compound & symmetry & theory & cell volume V (Z = 2) [Å³] & volume per atom [Å³] \\
\hline
Fe₄Co₃Pd & Im-3m, No. 229 & EAM (force field) & 189.1 & 11.82 \\